Computed values

| Crystal | Space group | System | Theory | Remark | E(5+/6+) - E_VBM [eV] |
|---|---|---|---|---|---|
| hexagonal La2O3 | P-3m1, trigonal | N-Si pair (NO–SiLa) | PBE0 | N_O–Si_La(+6) may not be converged; N_O–Si_La(+5) may not be converged | 1.64 |